Simulation summary

## tin carbide in P2/m, monoclinic
DFT (PBEsol) results
remark: doubtful: it relaxed to a cell whose proportions differ from the given one's by over 8%
conventional cell volume (Z = 2): 90.28 Å³

## Fe₃B₄ in Immm, orthorhombic
r2SCAN meta-GGA results
conventional cell volume: 108.4 Å³
number of atoms in the cell: 14

## chromium(II,III) fluoride in C2/m, monoclinic
r2SCAN+U results
conventional cell volume (Z = 4): 490.3 Å³

## Mg₅DySb₄ in P3̄m1, trigonal
r2SCAN meta-GGA results
conventional cell volume: 265.9 Å³
number of atoms in the cell: 10

## Al₃Ga₂N₄As in R3m, rhombohedral
PET-OMAD-S (machine-learned potential) results
conventional cell volume (hexagonal axes): 380.8 Å³
number of atoms in the cell: 30
volume per atom: 12.69 Å³

## Ni₂CoFe in Fm3̄m, cubic
MACE-MPA-0 (machine-learned potential) results
conventional cell volume: 182.6 Å³
number of formula units Z: 4

## RuSi₃ in P1̄, triclinic
r2SCAN meta-GGA results
conventional cell volume: 1311 Å³
number of formula units Z: 20

## α-manganese arsenide
r2SCAN meta-GGA results
conventional cell volume (4 atoms): 69.44 Å³
volume per atom: 17.36 Å³

## ZrCu2 in P6/mmm
r2SCAN meta-GGA results
conventional cell volume (3 atoms): 45.39 Å³

## RhNbB₃ in Cmcm, orthorhombic
r2SCAN meta-GGA results
conventional cell volume (20 atoms): 188.4 Å³

## TbN in Fm-3m
r2SCAN meta-GGA results
conventional cell volume: 117.6 Å³
number of atoms in the cell: 8

## Ge₂SiN₄ in Pm, monoclinic
PET-OMAD-S (machine-learned potential) results
conventional cell volume (14 atoms): 164.1 Å³
volume per atom: 11.72 Å³